{"formula": "Cu3TaSeS2Te", "sg": "Cm", "xc": "r2SCAN+D3(BJ)", "remark": "doubtful: it includes the strain energy of another functional's geometry", "mixing enthalpy with respect to R3m Cu3TaS3Te and R3m Cu3TaSe3Te [meV/atom]": -0.213}